Formula	Symmetry	Functional	Harmonic heat capacity at 298 K by a learned potential [J/(mol K)]	measured
La3ScGe3	R3c	PET-MAD, harmonic, at constant volume, on a structure that the potential relaxed and DFT didn't	169.4	-
Sc3SeS2	P6_3/mmc, no. 194	a learned potential, harmonic, at constant volume, without any electrons' part, on a structure that the potential relaxed and DFT didn't	135.0	-
NbVO5	P4/n, no. 85	a learned potential, harmonic, at constant volume, without any electrons' part, on a structure that the potential relaxed and DFT didn't	127.4	-
Na2LiMnF5	Ima2, no. 46	a learned potential, harmonic, at constant volume, on a structure that the potential relaxed and DFT didn't	194.4	-
CaMgGe2	Pnma, no. 62	PET-MAD, harmonic, at constant volume, on a structure that the potential relaxed and DFT didn't	94.0	-
Cu2Zn3O4	Pca2_1, no. 29	PET-MAD, harmonic, at constant volume, on a structure that the potential relaxed and DFT didn't	181.8	-
SrY2ZnO5	P4/ncc	PET-MAD, harmonic, at constant volume, on a structure that the potential relaxed and DFT didn't	187.2	-
TiIn2Sn	Pbam, no. 55	PET-OMat, harmonic, at constant volume, on a structure that the potential relaxed and DFT didn't	96.8	-
NiW2O7	C2/c, no. 15	PET-OMat, harmonic, at constant volume, on a structure that the potential relaxed and DFT didn't	186	-
Na3AlF6	R3, no. 146	a learned potential, harmonic, at constant volume, without any electrons' part, on a structure that the potential relaxed and DFT didn't	206	Na3AlF6 (cryolite, P21/c): heat capacity 222 J/(mol K) (289 to 328 K)
CuIn2Ge2N5	Cmc2_1, no. 36	PET-MAD, harmonic, at constant volume, on a structure that the potential relaxed and DFT didn't	183	-
Al2Sn2O5	P2/c, no. 13	PET-MAD, harmonic, at constant volume, on a structure that the potential relaxed and DFT didn't	165.6	-
ZrOSe	R-3m, no. 166	PET-MAD, harmonic, at constant volume, on a structure that the potential relaxed and DFT didn't	64.8	-
Co3SnGe2	P6/mmm, no. 191	a learned potential, harmonic, at constant volume, without any electrons' part, on a structure that the potential relaxed and DFT didn't	138.6	-
BNSO5F2	P1	a learned potential, harmonic, at constant volume, on a structure that the potential relaxed and DFT didn't	156	-
WMoO5	P-1, no. 2	PET-OMat, harmonic, at constant volume, on a structure that the potential relaxed and DFT didn't	131.6	-